Formula	Symmetry	Case	Theory	min. optical phonon freq. at Γ (imag. as negative) [cm^-1]
ScCuSnSe2Te	Cmcm	-	GGA-PBEsol	14.35
CrB-type niobium monoboride	-	shear strain of +4.5% between the [001] and [010] directions	HSE	220.9